| compound | symmetry | method | result |
|---|---|---|---|
| TaVW5Re | R3m | a learned potential, harmonic, at constant volume, without any electrons' part, on a structure that the potential relaxed and DFT didn't | lattice specific heat C_v at 298 K (harmonic phonons, ML potential) 187.2 J/(mol K) |
| Ba4RhPd | P21/c | r2SCAN meta-GGA | energy above the convex hull 22 meV per atom; cohesive energy per atom 3.27 eV atom⁻¹; electronic DOS g(E_F) 0.74 per eV per atom; bare electronic specific heat coefficient γ 10.50 mJ/(mol K²); crystal density 4.89 g/cc |
| Rb2CuCl4 | Cmce | r2SCAN+rVV10 | vibrational entropy at 50 K 47.6 J/(mol K); vibrational entropy at 100 K 120.4 J/(mol K); vibrational entropy at 200 K 222.6 J/(mol K); vibrational entropy at 298 K 287.7 J/(mol K); vibrational entropy at 600 K 407.4 J/(mol K); vibrational entropy at 1000 K 496.3 J/(mol K) |
| Sc4Ir2Rh | R-3m | PBEsol+DMFT | γ 10.227 mJ/(mol K²) |